compound; symmetry; functional; result
Cr1 P1 Se4; C2/m, monoclinic; r²SCAN+rVV10; cell volume V (24 atoms) 563.5 Å³
dinickel silicide (Ni2Si); P-62m, hexagonal; r2SCAN meta-GGA; "unit-cell volume 96.31 Å³; number of atoms in the cell 9"
Bi1 La1 O2 Se1; I4mm, tetragonal; r2SCAN meta-GGA; volume of the unit cell (Z = 2) 195.6 Å³
Cl1 F6 Na3 Sn2; R-3c, rhombohedral; MS2; conventional cell volume (hexagonal axes, 72 atoms) 1220 Å³